DFT-r2SCAN predicts that ZrTaC (zirconium tantalum carbide) (Pmmn) has a ħω_p of 3.84 eV, a root mean square (RMS) electron velocity on the Fermi surface of 4.33 ×10⁵ m/s, a λ × ρ0 of 15.1 ×10⁻¹⁶ Ω m², a plasma frequency along the direction where it is lowest of 2.35 eV, a largest intraband plasma frequency of 4.66 eV and a resistivity–mean free path product along the best axis of 10.7 ×10⁻¹⁶ Ω m².

DFT-r2SCAN predicts that LaMgAgGa intermetallic (F-43m) has a ħω_p of 4.84 eV, a root mean square (RMS) electron velocity on the Fermi surface of 7.19 ×10⁵ m/s and a λ × ρ0 of 15.4 ×10⁻¹⁶ Ω m².

DFT-r2SCAN predicts that Zr₄InAlC₂ (zirconium indium aluminum carbide) (P-6m2) has a ħω_p of 3.81 eV, a root mean square (RMS) electron velocity on the Fermi surface of 5.98 ×10⁵ m/s, a λ × ρ0 of 20.8 ×10⁻¹⁶ Ω m², a plasma frequency along the direction where it is lowest of 1.70 eV, a largest intraband plasma frequency of 4.51 eV and a resistivity–mean free path product along the best axis of 15.3 ×10⁻¹⁶ Ω m².

DFT-r2SCAN predicts that BaMnIrP₂ (barium manganese iridium phosphide) (I-4m2) has a ħω_p of 1.66 eV, a root mean square (RMS) electron velocity on the Fermi surface of 2.81 ×10⁵ m/s, a λ × ρ0 of 55.3 ×10⁻¹⁶ Ω m², a plasma frequency along the direction where it is lowest of 1.60 eV, a largest intraband plasma frequency of 1.70 eV and a resistivity–mean free path product along the best axis of 47.9 ×10⁻¹⁶ Ω m².

DFT-r2SCAN gives Ti2MnFe3 (R-3m) a ħω_p of 3.46 eV, a root mean square (RMS) electron velocity on the Fermi surface of 3.94 ×10⁵ m/s, a λ × ρ0 of 17.3 ×10⁻¹⁶ Ω m², a plasma frequency along the direction where it is lowest of 3.24 eV, a largest intraband plasma frequency of 3.57 eV and a resistivity–mean free path product along the best axis of 16.2 ×10⁻¹⁶ Ω m².

DFT-r2SCAN predicts that SrAg₄Bi₂ intermetallic (R-3m) has a ħω_p of 2.28 eV, a root mean square (RMS) electron velocity on the Fermi surface of 5.86 ×10⁵ m/s, a λ × ρ0 of 58.5 ×10⁻¹⁶ Ω m², a plasma frequency along the direction where it is lowest of 2.22 eV, a largest intraband plasma frequency of 2.40 eV and a resistivity–mean free path product along the best axis of 55.1 ×10⁻¹⁶ Ω m².

DFT-r2SCAN gives Nb₂Mo₂C₃ (niobium molybdenum carbide) (C2/m) a ħω_p of 4.05 eV, a root mean square (RMS) electron velocity on the Fermi surface of 3.93 ×10⁵ m/s, a λ × ρ0 of 13.5 ×10⁻¹⁶ Ω m², a plasma frequency along the direction where it is lowest of 3.29 eV, a largest intraband plasma frequency of 4.43 eV and a resistivity–mean free path product along the best axis of 11.6 ×10⁻¹⁶ Ω m².

DFT-r2SCAN gives TiNb₅Sb₂ (titanium niobium antimonide) (P-4m2) a ħω_p of 2.78 eV, a root mean square (RMS) electron velocity on the Fermi surface of 2.33 ×10⁵ m/s, a λ × ρ0 of 16.7 ×10⁻¹⁶ Ω m², a plasma frequency along the direction where it is lowest of 2.67 eV, a largest intraband plasma frequency of 2.98 eV and a resistivity–mean free path product along the best axis of 14.8 ×10⁻¹⁶ Ω m².

DFT-r2SCAN gives RhAgIn₂ intermetallic (P4/mmm) a ħω_p of 5.73 eV, a root mean square (RMS) electron velocity on the Fermi surface of 6.55 ×10⁵ m/s, a λ × ρ0 of 11.9 ×10⁻¹⁶ Ω m², a plasma frequency along the direction where it is lowest of 5.30 eV, a largest intraband plasma frequency of 6.51 eV and a resistivity–mean free path product along the best axis of 9.73 ×10⁻¹⁶ Ω m².

DFT-r2SCAN gives TiPdPtZn intermetallic (I-4m2) a ħω_p of 1.53 eV, a root mean square (RMS) electron velocity on the Fermi surface of 2.93 ×10⁵ m/s, a λ × ρ0 of 74.4 ×10⁻¹⁶ Ω m², a plasma frequency along the direction where it is lowest of 1.25 eV, a largest intraband plasma frequency of 1.65 eV and a resistivity–mean free path product along the best axis of 69.1 ×10⁻¹⁶ Ω m².

DFT-r2SCAN gives La6PdSn2 (P-62m) a ħω_p of 1.36 eV, a root mean square (RMS) electron velocity on the Fermi surface of 1.60 ×10⁵ m/s, a λ × ρ0 of 47.0 ×10⁻¹⁶ Ω m², a plasma frequency along the direction where it is lowest of 1.12 eV, a largest intraband plasma frequency of 1.74 eV and a resistivity–mean free path product along the best axis of 31.1 ×10⁻¹⁶ Ω m².

DFT-r2SCAN predicts that Zr6TiBi2 (P-62m) has a ħω_p of 1.21 eV, a root mean square (RMS) electron velocity on the Fermi surface of 1.77 ×10⁵ m/s, a λ × ρ0 of 68.5 ×10⁻¹⁶ Ω m², a plasma frequency along the direction where it is lowest of 1.16 eV, a largest intraband plasma frequency of 1.31 eV and a resistivity–mean free path product along the best axis of 58.8 ×10⁻¹⁶ Ω m².

DFT-r2SCAN predicts that BaMg₅In₇ intermetallic (Imm2) has a ħω_p of 4.89 eV, a root mean square (RMS) electron velocity on the Fermi surface of 8.25 ×10⁵ m/s, a λ × ρ0 of 17.8 ×10⁻¹⁶ Ω m², a plasma frequency along the direction where it is lowest of 4.65 eV, a largest intraband plasma frequency of 5.29 eV and a resistivity–mean free path product along the best axis of 15.1 ×10⁻¹⁶ Ω m².

DFT-r2SCAN gives TiNbAuGa (Pmmm) a ħω_p of 3.47 eV, a root mean square (RMS) electron velocity on the Fermi surface of 3.78 ×10⁵ m/s, a λ × ρ0 of 16.8 ×10⁻¹⁶ Ω m², a plasma frequency along the direction where it is lowest of 3.22 eV, a largest intraband plasma frequency of 3.90 eV and a resistivity–mean free path product along the best axis of 13.9 ×10⁻¹⁶ Ω m².

DFT-r2SCAN gives ordered PtSn₀.₅Si₀.₅ (Pmmn) a ħω_p of 6.15 eV, a root mean square (RMS) electron velocity on the Fermi surface of 9.24 ×10⁵ m/s, a λ × ρ0 of 12.6 ×10⁻¹⁶ Ω m², a plasma frequency along the direction where it is lowest of 5.00 eV, a largest intraband plasma frequency of 7.42 eV and a resistivity–mean free path product along the best axis of 8.87 ×10⁻¹⁶ Ω m².

DFT-r2SCAN gives V₄CrAl intermetallic (P2/m) a ħω_p of 2.50 eV, a root mean square (RMS) electron velocity on the Fermi surface of 2.07 ×10⁵ m/s, a λ × ρ0 of 17.3 ×10⁻¹⁶ Ω m², a plasma frequency along the direction where it is lowest of 2.21 eV, a largest intraband plasma frequency of 2.77 eV and a resistivity–mean free path product along the best axis of 14.8 ×10⁻¹⁶ Ω m².

DFT-r2SCAN predicts that Sc₄HfZr₃N₈ (scandium hafnium zirconium nitride) (R-3m) has a ħω_p of 6.22 eV, a root mean square (RMS) electron velocity on the Fermi surface of 8.56 ×10⁵ m/s, a λ × ρ0 of 11.3 ×10⁻¹⁶ Ω m², a plasma frequency along the direction where it is lowest of 5.99 eV, a largest intraband plasma frequency of 6.34 eV and a resistivity–mean free path product along the best axis of 11.0 ×10⁻¹⁶ Ω m².

DFT-r2SCAN gives Na3Ba7Pt2 (Cmmm) a ħω_p of 2.32 eV, a root mean square (RMS) electron velocity on the Fermi surface of 3.86 ×10⁵ m/s, a λ × ρ0 of 37.6 ×10⁻¹⁶ Ω m², a plasma frequency along the direction where it is lowest of 1.97 eV, a largest intraband plasma frequency of 2.56 eV and a resistivity–mean free path product along the best axis of 30.3 ×10⁻¹⁶ Ω m².

DFT-r2SCAN gives NiPdGe₂ (nickel palladium germanide) (Pmn2₁) a ħω_p of 5.02 eV, a root mean square (RMS) electron velocity on the Fermi surface of 7.20 ×10⁵ m/s, a λ × ρ0 of 14.5 ×10⁻¹⁶ Ω m², a plasma frequency along the direction where it is lowest of 4.63 eV, a largest intraband plasma frequency of 5.24 eV and a resistivity–mean free path product along the best axis of 12.4 ×10⁻¹⁶ Ω m².

DFT-r2SCAN predicts that TiNb₂Sb (titanium niobium antimonide) (Ama2) has a ħω_p of 3.05 eV, a root mean square (RMS) electron velocity on the Fermi surface of 2.32 ×10⁵ m/s, a λ × ρ0 of 13.5 ×10⁻¹⁶ Ω m², a plasma frequency along the direction where it is lowest of 2.97 eV, a largest intraband plasma frequency of 3.10 eV and a resistivity–mean free path product along the best axis of 13.2 ×10⁻¹⁶ Ω m².

DFT-r2SCAN predicts that La₂Cu₃InSn₄ intermetallic (P-4m2) has a ħω_p of 2.52 eV, a root mean square (RMS) electron velocity on the Fermi surface of 5.96 ×10⁵ m/s, a λ × ρ0 of 53.1 ×10⁻¹⁶ Ω m², a plasma frequency along the direction where it is lowest of 1.40 eV, a largest intraband plasma frequency of 2.93 eV and a resistivity–mean free path product along the best axis of 42.0 ×10⁻¹⁶ Ω m².

DFT-r2SCAN predicts that Zr9Mo4B (P63/mmc) has a ħω_p of 1.88 eV, a root mean square (RMS) electron velocity on the Fermi surface of 1.97 ×10⁵ m/s, a λ × ρ0 of 29.8 ×10⁻¹⁶ Ω m², a plasma frequency along the direction where it is lowest of 1.67 eV, a largest intraband plasma frequency of 2.24 eV and a resistivity–mean free path product along the best axis of 21.5 ×10⁻¹⁶ Ω m².

DFT-r2SCAN gives CaTiTaIr₂ intermetallic (I-4m2) a ħω_p of 3.50 eV, a root mean square (RMS) electron velocity on the Fermi surface of 3.90 ×10⁵ m/s, a λ × ρ0 of 16.7 ×10⁻¹⁶ Ω m², a plasma frequency along the direction where it is lowest of 3.45 eV, a largest intraband plasma frequency of 3.61 eV and a resistivity–mean free path product along the best axis of 15.0 ×10⁻¹⁶ Ω m².

DFT-r2SCAN predicts that VCoNi2 (Amm2) has a ħω_p of 1.94 eV, a root mean square (RMS) electron velocity on the Fermi surface of 1.50 ×10⁵ m/s, a λ × ρ0 of 21.6 ×10⁻¹⁶ Ω m², a plasma frequency along the direction where it is lowest of 1.63 eV, a largest intraband plasma frequency of 2.17 eV and a resistivity–mean free path product along the best axis of 17.7 ×10⁻¹⁶ Ω m².